Computed values

formula, symmetry, functional, unit-cell volume (Z = 4) [Å³]
Ag2CdSiS2Se2, No. 42, PBEsol, 742.7